{"compound": "Cs2H2FCl3", "space_group": "Fmm2", "method": "LDA", "unit cell volume [Å³]": 792.3, "number of atoms in the cell": 32}
{"compound": "SnCdK2S4", "space_group": "I-42m", "method": "PET-MAD-S 1.6 (machine-learned potential)", "unit cell volume (Z = 2) [Å³]": 409.0}
{"compound": "Ba4N3F", "space_group": "Pm-3m", "method": "SevenNet-0 (machine-learned potential)", "unit cell volume (Z = 1) [Å³]": 191.7}
{"compound": "Hf3Ta3GeSi2", "space_group": "P-62m", "method": "HSE06", "unit cell volume (9 atoms) [Å³]": 160.0}
{"compound": "BiSb3S6", "space_group": "P21/m", "method": "r²SCAN+rVV10", "unit cell volume (Z = 2) [Å³]": 499.2}
{"compound": "NiTa7", "space_group": "Im-3m", "method": "HSE06", "unit cell volume [Å³]": 273.4, "number of atoms in the cell": 16}
{"compound": "Sn2In7", "space_group": "P-31m", "method": "r²SCAN", "unit cell volume [Å³]": 238.7, "number of formula units Z": 1}
{"compound": "ScZrZnCd", "space_group": "I4/mmm", "method": "r²SCAN+SOC", "unit cell volume (16 atoms) [Å³]": 321.1, "volume per atom [Å³]": 20.07}
{"compound": "ReAc2NaO6", "space_group": "Fm-3m", "method": "r²SCAN", "unit cell volume (Z = 4) [Å³]": 538.8, "volume per atom [Å³]": 13.47}
{"compound": "InB5N5P", "space_group": "P3m1", "method": "r²SCAN+D3(BJ)", "unit cell volume [Å³]": 125.3, "number of formula units Z": 1}
{"compound": "ordered AlAs0.25Sb0.75", "space_group": "P-4m2", "method": "PET-MAD-S 1.6 (machine-learned potential)", "unit cell volume [Å³]": 222.5, "number of atoms in the cell": 8}
{"compound": "zincblende SiGe", "method": "GGA-PBE", "unit cell volume [Å³]": 176.8, "number of formula units Z": 4, "volume per atom [Å³]": 22.10}